- RhFe2Se4 (No. 12): r2SCAN+rVV10 volume of the conventional unit cell 271.7 Å³, number of formula units Z 2